Calculated properties

Q: What does r²SCAN give for Sn3Rh2S3 (R-3)?
A: The E_hull is 0.0 meV atom⁻¹, the cohesive energy Ec is 4.33 eV/atom, the ρ is 6.55 g/cm³ and the SOC-corrected formation energy is -0.633 eV/atom.

Q: What does r2SCAN0 give for tetragonal silver thiogallate (+1.2% biaxial strain in the (100) plane)?
A: The calculated band gap Eg is 3.2 eV.
As measured, unstrained AgGaS2 (chalcopyrite, I-42d) has a band gap of 2.73 eV (300 K).

Task: estimate the r²SCAN result for BaRuIrGe2 (I-4m2).
Answer: mean Bader atomic volume of barium 25.2 Å^3, mean Bader atomic volume of ruthenium 19.4 Å^3, mean Bader atomic volume of iridium 22.5 Å^3 and mean Bader atomic volume of germanium 19.1 Å^3

Task: estimate the r²SCAN result for CsGa3Th3Te3 (P-31m).
Answer: enthalpy of formation -1.1 eV/atom